Li$_{2}$TeI$_{6}$ (P-31m) was studied in HSE06+D3, where its a-axis length equals 7.282 angstrom, its cell length c equals 7.088 angstrom, its ρ equals 4.605 g cm⁻³, its mean nearest-neighbour distance equals 2.941 angstrom and its average distance from I to its 3 nearest neighbors equals 2.956 angstrom.
Rh$_{5}$In$_{7}$ (I4mm) was studied in r2SCAN, where its DOS at the Fermi level equals 0.61 per eV per atom.
LaYAu$_{2}$Bi$_{4}$ (P4mm) was studied in r2SCAN+rVV10, where its abs. cross section per particle volume (small sphere in water, 400–700 nm) equals 14 μm²/μm³ and its abs. cross section per particle volume (small sphere in water, 700–1350 nm) equals 4.0 μm²/μm³.
Within r2SCAN with HSE06 band edges, Al$_{\mathrm{N}}$ in YAl$_{7}$N$_{8}$ (Cm) (2a site at (0.7, 0, 0.01)) is found to have a ZPL (h⁺ capture at q = 0) of 2.67 eV, a relaxation energy for hole capture in charge state 0 of 0.62 eV, an average phonon energy for hole capture in charge state 0 of 63 meV, a lower limit of the Huang-Rhys parameter for hole capture at q = 0 of 9.8, a classical NMP hole-capture barrier (initial charge state 0) of 1.70 eV and a PL peak position for radiative hole capture by the 0 charge state of 2.05 eV.
C$_{10}$H$_{12}$N$_{2}$O$_{5}$ (P2$_{1}$) was studied in r2SCAN+rVV10, where its average volume per atom equals 8.5 Å3/atom.
O vacancy in BaTa2V2O11 (R-3m) (site 9d at 0.5 0 0.5) was studied in HSE06 (remark: further charges may be stable; By its imaginary polar vibration the perfect crystal would distort at 0 K, and these numbers are for the undistorted form), where its transition level ε(2+/+) measured from the VBM equals 3.53 eV and its transition level ε(2+/+) measured down from the CBM equals 0.57 eV.
SrAu$_{2}$Ga$_{2}$Sn (P-3m1) was studied in r2SCAN (remark: metallic, and in good metals electrons carry most of the heat), where its ratio of bulk modulus to shear modulus equals 3.62, its longitudinal wave speed c$_{L}$ equals 3.02 km s⁻¹, its transverse sound velocity equals 1.36 km s⁻¹, its average sound speed v$_{avg}$ equals 1.53 km s⁻¹, its Debye temperature T$_{D}$ equals 161 K and its κ$_{L}$,min equals 0.40 W m⁻¹ K⁻¹.
La5Mg2 (C2/m) was studied in r2SCAN, where its magnesium electric field gradient (V$_{zz}$) equals -0.15 ×10²¹ V/m², its modulus of the magnesium nuclear quadrupole coupling e²Qq/h equals 0.723 MHz and its maximum magnesium nuclear quadrupole resonance (NQR) frequency equals 0.216 MHz.